Rb3K7Cd3O8 (Cm); PBEsol; cell volume: 840.4 Å³; number of formula units Z: 2
rhombohedral HfSH<sub>2</sub> (#160); mBEEF; cell volume V (hexagonal axes, Z = 3): 129.4 Å³
monoclinic antimony(III) oxide (#4); r2SCAN+rVV10; volume of the conventional unit cell (10 atoms): 172.1 Å³
cubic Ca<sub>3</sub>NSb (#221); WC; cell volume V (5 atoms): 111.3 Å³
monoclinic Pb<sub>6</sub>Ge<sub>4</sub>Se<sub>4</sub>TeS<sub>5</sub> (#6); PET-MAD-S 1.6 (machine-learned potential); unit cell volume: 530.0 Å³; number of formula units Z: 1
tetragonal Sn<sub>3</sub>GaIn<sub>2</sub> (#119); PET-OMAD-S (machine-learned potential); volume of the unit cell: 302.4 Å³; number of formula units Z: 2
orthorhombic CdAl<sub>5</sub>Fe (#40); r2SCAN; unit cell volume (Z = 4): 436.9 Å³; volume per atom: 15.61 Å³
Mg4ZnAl (I422); r2SCAN; unit cell volume: 242.9 Å³; number of atoms in the cell: 12
CoAgNi6 (P2/m); SevenNet-l3i5 (machine-learned potential); cell volume V (Z = 1): 94.14 Å³
ScIn3Ga4O12 (C2/m); r2SCAN; unit cell volume: 455.5 Å³; number of formula units Z: 2; volume per atom: 11.39 Å³
Ga2PSb (P3m1); PBE; conventional cell volume: 101.2 Å³; number of formula units Z: 1
Zr6Si2B (P-62m); r2SCAN; unit cell volume: 168.5 Å³; number of atoms in the cell: 9; volume per atom: 18.72 Å³